Computed values

CuAm3GeS7 (P63) by r²SCAN -> energy above hull 0.0 meV/atom, cohesive energy 4.38 eV/atom, states at Fermi level 0.42 per eV per atom, unenhanced Sommerfeld coefficient 11.9 mJ/(mol K²), density 7.02 g/cm³, formation energy with spin-orbit coupling -1.468 eV/atom
PtZn2Al6 (Immm, #71) by r²SCAN -> energy above hull 0.0 meV/atom, cohesive energy 3.70 eV/atom, states at Fermi level 0.26 per eV per atom, unenhanced Sommerfeld coefficient 5.40 mJ/(mol K²), density 5.25 g/cm³, formation energy with spin-orbit coupling -0.349 eV/atom
ScMg3 (Fm-3m, #225) by r²SCAN -> energy above hull 0.0 meV/atom, cohesive energy 2.32 eV/atom, states at Fermi level 0.52 per eV per atom, unenhanced Sommerfeld coefficient 4.92 mJ/(mol K²), density 2.18 g/cm³
Sr2CuH6 (I4/mmm, #139) by r²SCAN -> energy above hull 40 meV/atom, cohesive energy 2.81 eV/atom, states at Fermi level 0.12 per eV per atom, unenhanced Sommerfeld coefficient 2.52 mJ/(mol K²), density 4.04 g/cm³
ordered RhIn0.5Ga0.5 (P4/mmm, #123) by r²SCAN -> energy above hull 69 meV/atom, cohesive energy 4.59 eV/atom, states at Fermi level 0.33 per eV per atom, unenhanced Sommerfeld coefficient 1.56 mJ/(mol K²), density 10.75 g/cm³
Zr5NiRu4 (P4/mmm) by r²SCAN -> energy above hull 36 meV/atom, cohesive energy 6.46 eV/atom, states at Fermi level 0.31 per eV per atom, unenhanced Sommerfeld coefficient 7.3 mJ/(mol K²), density 8.90 g/cm³
MgAl3 (Pm-3m) by r²SCAN -> energy above hull 18 meV/atom, cohesive energy 3.11 eV/atom, states at Fermi level 0.33 per eV per atom, unenhanced Sommerfeld coefficient 3.16 mJ/(mol K²), density 2.53 g/cm³
PaSc2Co2 (Immm, #71) by r²SCAN -> energy above hull 0.0 meV/atom, cohesive energy 5.05 eV/atom, states at Fermi level 0.89 per eV per atom, unenhanced Sommerfeld coefficient 10.55 mJ/(mol K²), density 8.03 g/cm³, formation energy with spin-orbit coupling -0.270 eV/atom
V6CoAu (Pm-3) by r²SCAN -> energy above hull 50 meV/atom, cohesive energy 4.61 eV/atom, states at Fermi level 1.12 per eV per atom, unenhanced Sommerfeld coefficient 21.20 mJ/(mol K²), density 8.71 g/cm³, formation energy with spin-orbit coupling -0.112 eV/atom
AgCu2GaS4 (Pmn21, #31) by r²SCAN -> energy above hull 51 meV/atom, cohesive energy 3.58 eV/atom, states at Fermi level 0.75 per eV per atom, unenhanced Sommerfeld coefficient 14.24 mJ/(mol K²), density 4.67 g/cm³
Y3PtTe (P21/m, #11) by r²SCAN+rVV10 -> energy above hull 83 meV/atom, cohesive energy 5.48 eV/atom, states at Fermi level 0.65 per eV per atom, unenhanced Sommerfeld coefficient 7.65 mJ/(mol K²), density 7.16 g/cm³, formation energy with spin-orbit coupling -1.143 eV/atom
Ni5Sb (Cmme) by r²SCAN -> energy above hull 54 meV/atom, cohesive energy 4.33 eV/atom, states at Fermi level 1.11 per eV per atom, unenhanced Sommerfeld coefficient 15.66 mJ/(mol K²), density 9.67 g/cm³, formation energy with spin-orbit coupling -0.028 eV/atom
La3NiAl5 (P-62m) by r²SCAN -> energy above hull 95 meV/atom, cohesive energy 4.28 eV/atom, states at Fermi level 0.54 per eV per atom, unenhanced Sommerfeld coefficient 11.43 mJ/(mol K²), density 4.91 g/cm³
Ta3RuN (Cmcm) by r²SCAN -> energy above hull 79 meV/atom, cohesive energy 7.70 eV/atom, states at Fermi level 0.57 per eV per atom, unenhanced Sommerfeld coefficient 6.65 mJ/(mol K²), density 15.12 g/cm³, formation energy with spin-orbit coupling -0.720 eV/atom
Sr2Pt3In4 (P-62m, #189) by r²SCAN -> energy above hull 0.0 meV/atom, cohesive energy 4.18 eV/atom, states at Fermi level 0.42 per eV per atom, unenhanced Sommerfeld coefficient 8.82 mJ/(mol K²), density 9.49 g/cm³, formation energy with spin-orbit coupling -0.792 eV/atom
Ti4TaBi (P-1, #2) by r²SCAN -> energy above hull 79 meV/atom, cohesive energy 4.88 eV/atom, states at Fermi level 0.67 per eV per atom, unenhanced Sommerfeld coefficient 9.42 mJ/(mol K²), density 8.51 g/cm³, formation energy with spin-orbit coupling -0.027 eV/atom
BaPd2AuP (P4/nmm, #129) by r²SCAN -> energy above hull 25 meV/atom, cohesive energy 4.17 eV/atom, states at Fermi level 0.58 per eV per atom, unenhanced Sommerfeld coefficient 6.80 mJ/(mol K²), density 9.29 g/cm³, formation energy with spin-orbit coupling -0.762 eV/atom
Tl3AgAu2Cl9 (P-3m1, #164) by r²SCAN+rVV10 -> energy above hull 34 meV/atom, cohesive energy 2.79 eV/atom, states at Fermi level 0.14 per eV per atom, unenhanced Sommerfeld coefficient 5.1 mJ/(mol K²), density 6.25 g/cm³, formation energy with spin-orbit coupling -0.770 eV/atom
NiRu2Ir3 (P21/m, #11) by r²SCAN -> energy above hull 45 meV/atom, cohesive energy 6.43 eV/atom, states at Fermi level 0.87 per eV per atom, unenhanced Sommerfeld coefficient 12.30 mJ/(mol K²), density 17.26 g/cm³, formation energy with spin-orbit coupling -0.006 eV/atom
Am (P63/mmc, #194) by r²SCAN -> energy above hull 0.0 meV/atom, cohesive energy 2.29 eV/atom, states at Fermi level 1.02 per eV per atom, unenhanced Sommerfeld coefficient 2.40 mJ/(mol K²), density 11.96 g/cm³; vs measured: cohesive energy = 284 kJ/mol, or 2.94 eV per atom (enthalpy of atomisation), Sommerfeld coefficient = 3 mJ/(mol K²) (approximate), density = 13.67 g/cm³ (hc (double hexagonal close-packed))
YbCuSb (P63/mmc) by r²SCAN -> energy above hull 0.0 meV/atom, cohesive energy 3.60 eV/atom, states at Fermi level 0.25 per eV per atom, unenhanced Sommerfeld coefficient 1.80 mJ/(mol K²), density 8.89 g/cm³, formation energy with spin-orbit coupling -0.766 eV/atom
FeV5Te12 (P21/m) by r²SCAN+rVV10 -> energy above hull 94 meV/atom, cohesive energy 3.69 eV/atom, states at Fermi level 0.38 per eV per atom, unenhanced Sommerfeld coefficient 16.2 mJ/(mol K²), density 6.53 g/cm³, formation energy with spin-orbit coupling -0.378 eV/atom
InV4Se8 (R-3m, #166) by r²SCAN -> energy above hull 94 meV/atom, cohesive energy 4.01 eV/atom, states at Fermi level 0.40 per eV per atom, unenhanced Sommerfeld coefficient 12.3 mJ/(mol K²), density 5.31 g/cm³
Sc2Pt2Si (C2/c) by r²SCAN -> energy above hull 90 meV/atom, cohesive energy 6.02 eV/atom, states at Fermi level 0.43 per eV per atom, unenhanced Sommerfeld coefficient 5.05 mJ/(mol K²), density 9.73 g/cm³, formation energy with spin-orbit coupling -1.187 eV/atom